CoPdGe2 (P21) by MACE-MPA-0 (machine-learned potential) -> volume of the conventional unit cell (8 atoms) 113.5 Å³